* NaAg2NpCl8 (P-1): r²SCAN+rVV10 d_NN(Ag–Cl) 2.41 Å, d_NN(Np–Cl) 2.57 Å, d_NN(Na–Cl) 2.78 Å
* tetragonal BaCdBi2 (I4/mmm): r²SCAN+rVV10 G-modulus 23 GPa, E-modulus 57 GPa
* SrSbO3 (C2/m): M11-L theoretical VBM–CBM gap 1.54 eV
* tetragonal MgNb2Rh2 (P4/mbm): DFT-r2SCAN number of electrons in occupied 4d states per Nb atom 4.3, normalized first moment of the occupied Nb 4d projected density of states about E_F -2.48 eV, number of electrons in occupied 4d states per Rh atom 8.2, normalized first moment of the occupied Rh 4d projected density of states about E_F -3.25 eV
* Sc2NiPd5 (Pbam): DFT-r2SCAN Bader volume averaged over Sc sites 9.8 Å^3, Bader volume averaged over Ni sites 13.3 Å^3, Bader volume averaged over Pd sites 17.7 Å^3
* tetragonal Ru2CuAl2Ga (I4/mmm): DFT-PBEsol ρ 8.173 g/cm^3, mean nearest-neighbour (NN) spacing 2.541 Å, length of lattice vector a 4.304 Å, average distance from the Ru site to its 14 nearest neighbors 2.749 Å
* Ta5Mo (P4/mmm): MS-PBEl electronic DOS in a window of about ±0.2 eV centered on the Fermi energy 1.090 states/eV per atom
* rhombohedral perovskite BiAlO3, vanadium substituting for Bi, 1 of 8 replaced: DFT-HSE06 theoretical HOMO-LUMO energy gap ΔE_HL 3.073 eV, M_tot per cell 2 μB, maximum site-projected spin moment 1.896 μB
* hexagonal NbPtCu (P-6m2), (11-20) slab, film 4.3 angstroms in thickness: BEEF-vdW electronic DOS in a window of about ±0.2 eV centered on the Fermi energy 1.060 states/eV per atom
* tetragonal NaLaTi2O6 (P4/mmm), at 7.5 GPa: B3LYP theoretical lowest direct band-gap energy E_dir 3.999 eV
* cinnabar-type HgSe (P3221): r²SCAN+SOC (remark: The undoped crystal's own electrons and holes change the coefficient by 10 μV/K or more up to 10¹⁸ per cm³ at 900 K, and the second set's often at heavier doping and lower temperature too. Those values hang on the gap, and on giving electrons and holes the same relaxation time. r2SCAN usually makes a gap too narrow. HSE06 gives these bands a gap of 1.40 eV) Seebeck coefficient S (undoped, DOS scattering, 600 K) -880 μV/K, Seebeck coefficient S (undoped, DOS scattering, 900 K) -602 μV/K
* orthorhombic NaSn3As3 (Pmc21): r²SCAN+rVV10 ρ 5.06 g/cm^3, energy relative to competing phases 0 meV atom⁻¹, crystal binding energy relative to isolated atoms 3.22 eV per atom
* monoclinic BNH (Cm): DFT-HSE06 theoretical VBM–CBM gap 5.34 eV
* Ni2Tl2Ga (P-3m1), (0001) surface, no spin: DFT-r2SCAN E_vac − E_F 4.19 eV
* hexagonal Zr4SbC2As (P-6m2): DFT-PBEsol lowest zone-centre optic mode frequency (negative when imaginary) 85.38 cm^-1, basal-plane resistivity due to electron-phonon scattering at room temperature 35.41 μΩ·cm, phonon-limited resistivity along the c axis at room temperature 104.5 μΩ·cm, electron-phonon coupling parameter 0.644, electron mean free path λ (300 K) 3.709 nm
* orthorhombic Fr3TiF6 (Immm): r²SCAN+U magnetic moment at the Ti site 0.72 μB
* Na4Mn3TaS8 (R-3m): DFT-r2SCAN d_NN(Ta–S) 2.47 Å, d_NN(Mn–S) 2.48 Å, d_NN(Na–S) 2.79 Å
* orthorhombic LaYO3 (Imma), neutral La vacancy, lanthanum-rich environment: DFT-r2SCAN (remark: Another defect let the crystal relax to a form that is 18 meV per atom lower, so the crystal is unstable at 0 K) defect formation enthalpy ΔH_f 10.80 eV
* monoclinic CuScS2 (C2/m), T/K = 600: DFT-r2SCAN intragranular κ_lat along the a axis (grain size 100 nm) 1.1 W/(m·K), intragranular κ_lat along the b axis (grain size 100 nm) 1.6 W/(m·K), intragrain lattice thermal conductivity along c for a grain size of 100 nm 1.1 W/(m·K)
* YPd3Cu2 (P6/mmm): DFT-r2SCAN ε′(633 nm) -5.3, ε″(633 nm) 24
* monoclinic Y2CrN4 (P21/m): DFT-r2SCAN m*_DOS (electrons) 2.4 mₑ, effective density of states at the conduction band edge at room temperature 9.1e+19 per cm³, splitting between the lowest and second-lowest conduction bands 0.42 eV, hole eff. mass 1.6 mₑ, valence-band density-of-states effective mass 2.9 mₑ, N_V (300 K) 1.3e+20 per cm³
* monoclinic CuAl2Cl8 (P21/c): r²SCAN+rVV10 b-axis hole mass m_h,b 5.0 mₑ, hole mass m_h at 5 degrees from [10−1] 25 mₑ, hole mass 22° off the bc-plane normal 42 mₑ
* monoclinic RhSbS4 (C2/m): HSE06+SOC intrinsic conductivity per unit relaxation time (σ/τ) along the best-conducting principal axis at T = 900 K 0.00041 ×10¹⁸ per Ω m s, second-largest principal value of intrinsic σ/τ at 900 K 0.00036 ×10¹⁸ per Ω m s, undoped σ/τ along the least conducting axis at 900 K 0.00030 ×10¹⁸ per Ω m s
* orthorhombic Hf2SiGe (Pmmm): revTPSS electronic DOS in a window of about ±0.2 eV centered on the Fermi energy 0.446 states/eV per atom, mean Fermi velocity ⟨v_F⟩ 4.798 10⁵ m/s
* cubic LaY3O6 (Ia-3), neutral La vacancy, lanthanum-rich environment: DFT-r2SCAN defect formation enthalpy ΔH_f 13.72 eV
* CsCl-type YMg: vdW-DF3-opt2 length of lattice vector a 3.769 Å; vs experiment: a = 3.76 Å (CsCl type)
* monoclinic YPtSi3 (P2/m): DFT-r2SCAN density of states at the Fermi level 0.20 per eV per atom
* orthorhombic GaOF (Pnma): optB86b-vdW formation energy per atom -2.28 eV per atom
* rock-salt MgS: DFT-PBEsol E − E_ZB -78.71 meV atom⁻¹
* tetragonal Zr6AuAg (I4/mmm), (100) slab, film 11.2 angstroms in thickness: DFT-PBEsol electronic DOS in a window of about ±0.2 eV centered on the Fermi energy 1.285 states/eV per atom
* orthorhombic Ti3V3Pt2 (Pmm2): DFT-r2SCAN Bader volume averaged over Ti sites 10.6 Å^3, Bader volume averaged over V sites 12.2 Å^3, Bader volume averaged over Pt sites 24.8 Å^3
* tetragonal Cu2MoSe4 (I-42m): r²SCAN and r²SCAN+rVV10 (remark: signs depend on the cell's orientation) EO coefficient r41 -4.37 pm/V, EO coefficient r63 -3.04 pm/V